Task: estimate the r2SCAN+rVV10 result for monoclinic O7 Sc2 Si2 (space group #14).
Answer: magnetization M 0.00 μB per atom